DFT results

monoclinic SbNSe (P21/c, no. 14) / r2SCAN+rVV10 / shear modulus G 4.6 GPa / Young's modulus 11.5 GPa / lateral contraction ratio ν 0.25 / calculated density 3.71 g cm⁻³ / bulk modulus 5.9 GPa / universal anisotropic index 8.4
Li7Ge2 (Cmmm) / DFT-r2SCAN / shear modulus G 29.0 GPa / Young's modulus 67.2 GPa / lateral contraction ratio ν 0.16 / calculated density 2.38 g cm⁻³ / bulk modulus 32.7 GPa / universal anisotropic index 1.9 [measured: density 2.25 g/cm³]
tetragonal Pd4Cr (I4/m, no. 87) / DFT-r2SCAN / shear modulus G 60.2 GPa / Young's modulus 162 GPa / lateral contraction ratio ν 0.34 / calculated density 10.8 g cm⁻³ / bulk modulus 171 GPa / universal anisotropic index 0.95
orthorhombic FeMoSi (Pnma, no. 62) / DFT-PBEsol / shear modulus G 106 GPa / Young's modulus 281 GPa
junitoite (CaZn2Si2O7·H2O) / DFT-r2SCAN / shear modulus G 42.4 GPa / Young's modulus 112 GPa / lateral contraction ratio ν 0.32 / calculated density 3.53 g cm⁻³ / bulk modulus 101 GPa / universal anisotropic index 0.06 [measured: CaZn2Si2O7(H2O) (junitoite, Ama2): density 3.516 g/cm³ (single crystal, calculated from X-ray cell)]
trigonal AlGaInMnO6 (P31m, no. 157) / DFT-r2SCAN / shear modulus G 80 GPa / Young's modulus 211 GPa
Y2SeS (R3m) / DFT-PBEsol / shear modulus G 55 GPa / Young's modulus 137 GPa
C13H9CoN5O5 (C2/c) / r2SCAN+rVV10 / shear modulus G 14.6 GPa / Young's modulus 38.4 GPa / lateral contraction ratio ν 0.31 / calculated density 2.01 g cm⁻³ / bulk modulus 25.0 GPa / universal anisotropic index 7.1
tetragonal Rh2NiFe (P4/mmm, no. 123) / DFT-r2SCAN / shear modulus G 90.5 GPa / Young's modulus 238 GPa / lateral contraction ratio ν 0.31 / calculated density 10.4 g cm⁻³ / bulk modulus 212 GPa / universal anisotropic index 1.7
tetragonal Pd3Y2Ca (P4/mmm, no. 123) / DFT-r2SCAN / shear modulus G 30.6 GPa / Young's modulus 80.8 GPa / lateral contraction ratio ν 0.32 / calculated density 6.87 g cm⁻³ / bulk modulus 74.7 GPa / universal anisotropic index 0.11
tetragonal CrMgON (P4/mmm, no. 123) / DFT-r2SCAN / shear modulus G 155 GPa / Young's modulus 371 GPa / lateral contraction ratio ν 0.19 / calculated density 4.78 g cm⁻³ / bulk modulus 201 GPa / universal anisotropic index 0.24
triclinic GaIn8Cu3Se14 (P1, no. 1) / DFT-r2SCAN / shear modulus G 16 GPa / Young's modulus 42 GPa
Zr2As3Se (P4mm) / DFT-r2SCAN / shear modulus G 64.2 GPa / Young's modulus 163 GPa / lateral contraction ratio ν 0.27 / calculated density 6.90 g cm⁻³ / bulk modulus 116 GPa / universal anisotropic index 0.20
TiSi2-type Al2Ru / DFT-r2SCAN / shear modulus G 115 GPa / Young's modulus 286 GPa / lateral contraction ratio ν 0.24 / calculated density 6.24 g cm⁻³ / bulk modulus 183 GPa / universal anisotropic index 0.28 [measured: density 6.206 g/cm³ (X-ray)]
tetragonal RhWNb6 (I4/mmm, no. 139) / DFT-r2SCAN / shear modulus G 75.0 GPa / Young's modulus 201 GPa / lateral contraction ratio ν 0.34 / calculated density 10.2 g cm⁻³ / bulk modulus 206 GPa / universal anisotropic index 0.10
orthorhombic Mn4WB2 (Cmmm, no. 65) / DFT-r2SCAN / shear modulus G 131 GPa / Young's modulus 316 GPa